DFT results

compound & space group & case & theory & remark & result \\
\hline
K3P(10-11)/CuInSe2(103) stack & - & - & r2SCAN+rVV10 & - & separation work 1.13 J/m²; shortest interfacial contact distance 2.46 angstrom; interfacial dipole -3.55 eV \\
tetragonal Mn-Ru-Rh compound MnRuRh6 & P4/mmm, #123 & - & r2SCAN & - & Bader volume averaged over Mn sites 9.9 Å³; Bader volume averaged over Ru sites 13.4 Å³; Bader volume averaged over Rh sites 14.4 Å³ \\
(10-11) trigonal Sr-Mg-Hg-Sn compound Sr2MgHgSn2 surface & P3m1, #156 & - & r2SCAN+rVV10 & - & surface energy 0.84 J/m² \\
orthorhombic rubidium phosphide (RbP7) & Pbcm, #57 & - & r2SCAN+rVV10 & - & electron effective mass along a 1.2 m_e; electron mass parallel to the b-axis 2.3 m_e; me*[001] 2.4 m_e \\
orthorhombic magnesium mercury selenide (MgHg2Se3) & Imm2, #44 & antisite Se on the Hg sublattice, at the chemical potential limit most favorable to the defect & r2SCAN+rVV10 with HSE06 band edges & further charges may be stable & formation energy E_f of the defect with charge +2 for a Fermi level at the top of the valence band 0.93 eV; formation energy E_f of the defect with charge +1 for a Fermi level at the top of the valence band 1.15 eV; formation energy E_f of the defect with charge 0 for a Fermi level at the top of the valence band 1.51 eV \\
Fe3Al13 & R3c & - & r2SCAN & - & elastic stiffness constant C11 239 GPa; elastic stiffness constant C12 69.3 GPa; elastic stiffness constant C13 77.1 GPa; elastic stiffness constant C33 214 GPa; elastic stiffness constant C44 64.2 GPa; elastic stiffness constant C14 8.1 GPa \\
orthorhombic bismuth niobium oxide (Bi3NbO7) & C222_1, #20 & - & HSE06 with spin-orbit coupling where it matters, at 300 K & - & conduction-band DOS effective mass from HSE06 0.71 m_e \\
monoclinic strontium cerium iodide (SrCeI4) & C2/c, #15 & - & r2SCAN+U & - & average net Bader charge per Sr atom 1.58 e; average net Bader charge per Ce atom 1.42 e; average net Bader charge per I atom -0.75 e \\